Calculations on Co₆TiGe₃Si₃ (space group P3m1) with DFT-LDA yield a net magnetic moment per formula unit of 0.00 μB.
Calculations on Cs2Pb2(CO3)TeF2 (space group P-6m2) with r²SCAN yield a magnetic moment of 0.00 μB per formula unit.
Calculations on WTl₂Cl₆ (space group I4/mmm) with r2SCAN+rVV10 yield a net moment per formula unit of 0.00 μB.
With r²SCAN, we obtain for ZrScSrN₃ (space group P4/nmm) a net magnetic moment of 0.00 μB per formula unit.
With r²SCAN, we obtain for Ta₂CaF₁₁ (space group Ibam) a net moment of 1.00 μB per formula unit.
With r²SCAN, we obtain for AgCoCaP (space group P4/nmm) a net magnetic moment of 0.00 μB per formula unit.
Calculations on AgNiC₄N₄ (space group Cmcm) with DFT-LDA yield a total spin moment of 0.00 μB/formula unit.
With PBE+U, we obtain for In₆Ag₆Eu (space group Immm) (remark: another spin order may be lower) a magnetic moment of 7.20 μB per formula unit.